| Formula | Space group | Case | Method | Remark | E_vac − E_VBM [eV] |
|---|---|---|---|---|---|
| BaLaCuTe3 | Pnma | (001) surface, ending in Ba over Te, from the bulk band edges | DFT-HSE06 | - | 3.5 |
| Ti₈O₁₃ | R-3 | (11-23)-oriented surface | DFT-r2SCAN | - | 3.7 |
| BaHfV2O8 | P-3m1 | (10-12) surface, ending in O over O, from the bulk band edges | DFT-r2SCAN | - | 7.7 |
| AuHS | Aem2 | nanosheet, 3 monolayers | r2SCAN+D3(BJ) | - | 4.7 |
| In₂Sb₄Te₉ | Cm | nanosheet, 2 monolayers | r2SCAN+D4 | doubtful | 5.2 |
| LaFeF₆ | Fm-3m | (001)-oriented surface, t_film = 8.5 Å | DFT-r2SCAN | - | 8.0 |
| gillespite II (BaFeSi₄O₁₀) | - | (001)-oriented surface, top layer Ba, then 2 O, from the bulk band edges | r2SCAN+U | - | 3.3 |
| BaCaMnTe₃ | Cmcm | (130)-oriented surface, top layer Mn, then Ba, from the bulk band edges | r2SCAN+rVV10 | - | 4.5 |
| PtTeCl₂ | - | neutral Te antisite on the Pt site in a sheet, 32-site supercell | HISS | - | 7.7 |
| Ga₃BN₂P₂ | P3m1 | (11-20)-oriented surface, t_film = 8.3 Å | DFT-PBEsol | - | 5.0 |
| Ba₃GdInS₆ | R-3c | (11-20)-oriented surface, top layer 2 Ba, then 2 S, from the bulk band edges | r2SCAN+rVV10 | - | 4.3 |
| chalcopyrite ZnSiN₂ | - | (101)-oriented surface, top layer half a plane of N, then Zn, from the bulk band edges | DFT-HSE06 | - | 6.8 |
| Cs₂Ni(NO₃)₄ | P-1 | (001)-oriented surface, top layer CsO, then O, from the bulk band edges | DFT-HSE06 | - | 6.8 |
| CsReO4 | Pnma | (001) surface, ending in 2 O over Cs, from the bulk band edges | DFT-r2SCAN | - | 7.5 |
| Gd2Si2O7 | P-1 | (001) surface, ending in O over 2 O, from the bulk band edges | DFT-r2SCAN | - | 7.5 |
| K₂PbCr₂O₈ | R-3m | (01-12)-oriented surface, top layer O, then K, from the bulk band edges | DFT-HSE06 | - | 7.1 |
| YCuOSe | P4/nmm | (101)-oriented surface, top layer Y, then CuO, from the bulk band edges | DFT-r2SCAN | - | 3.2 |
| V₂O₅ | C2/m | (311)-oriented surface, top layer O, then V and O, from the bulk band edges | DFT-HSE06 | - | 9.4 |
| As2O2S | P21/c | (010) surface | r2SCAN+rVV10 | - | 6.3 |
| rucklidgeite (PbBi₂Te₄) | - | (0001)-oriented surface | r2SCAN+rVV10 | - | 5.7 |
| Gd2CuO4 | Cmce | (111) surface, ending in half a plane of O over 2 Gd, from the bulk band edges | DFT-HSE06 | - | 5.8 |
| Cd₃BeSe₄ | P-43m | (100)-oriented surface, top layer half a plane of Cd, then 2 Se, from the bulk band edges | r2SCAN+rVV10 | - | 5.7 |
| alpha-Si₃N₄ | P31c | (0001)-oriented surface, top layer 3 N, then Si₃N, from the bulk band edges | DFT-HSE06 | - | 7.5 |
| Ge₂BiSb₃Te₈ | Pm | nanosheet, 1-layer slab | LAK | doubtful | 5.1 |
| α-SrSiO₃ | - | (10-1)-oriented surface, top layer O, then Sr, from the bulk band edges | DFT-r2SCAN | - | 7.2 |
| BaMoOF4 | Pbcm | (001) surface, ending in F over BaMoF2, from the bulk band edges | r2SCAN+U | - | 5.6 |
| GaAlSeS | - | nanosheet, parallel-stacked bilayer, Se on top of S | HISS | doubtful | 5.7 |
| CdZn₂Se₃ | Cc | (010)-oriented surface, t_film = 18.4 Å | DFT-HSE06 | - | 6.2 |
| Cs₂V₅O₁₃ | I4mm | (101)-oriented surface, top layer half a plane of O, then O, from the bulk band edges | r2SCAN+U | - | 5.6 |
| Sm₂(CN₂)₃ | C2/m | (010)-oriented surface, top layer Sm2(CN2)3, then Sm2(CN2)3, from the bulk band edges | DFT-HSE06 | 4f levels left out | 6.0 |
| BaV₄O₉ | P2/c | (100)-oriented surface, top layer half a plane of Ba, then O, from the bulk band edges | r2SCAN+U | - | 3.5 |
| AgInS2 | R-3m | (10-11) surface, ending in half a plane of Ag over S, from the bulk band edges | DFT-r2SCAN | - | 5.7 |